DFT results

| Crystal | Symmetry | Method | Average volume per atom [A^3/atom] |
|---|---|---|---|
| Sn2AsP | #38 | PET-MAD-S 1.6 (machine-learned potential) | 23.6 |
| ErPdSb | #216 | BEEF-vdW | 23.9 |
| Ni8Cu3Ga4Sn2Ge2 | #166 | DFT (r2SCAN) | 13.6 |
| V4Cr5 | #139 | DFT (r2SCAN) | 12.7 |